DFT results

## caesium silver bismuth chloride double perovskite
AMSET without the carriers' screening of phonons (r2SCAN's bands fitted to HSE06's, with spin-orbit coupling) results
fraction of electron scattering due to polar phonons in the pure crystal at 600 K: 94 %
AMSET n-type PF_best/PF_worst at 600 K and the optimal doping for the best axis: 1.0
(S²σ)_max along the best-performing axis (n-type, T = 600 K, AMSET): 2.1 μW/(cm K²)
electrical conductivity at an electron concentration of 10¹⁹ cm⁻³ and 600 K (AMSET): 3 S/cm
μn from AMSET at 600 K and 10¹⁹ electrons/cm³: 2 cm²/(V s)